DFT results

tetragonal YAl$_{11}$ (I4$_1$/amd) | DFT (r2SCAN) | average Bader charge of Y: 1.64 e | average Bader charge of Al: -0.15 e
monoclinic Ba$_2$CaCuMn$_2$F$_{14}$ (C2/c) | r2SCAN+U | average Bader charge of Ba: 1.77 e | average Bader charge of Ca: 1.71 e | average Bader charge of Cu: 1.43 e | average Bader charge of Mn: 2.03 e | average Bader charge of F: -0.77 e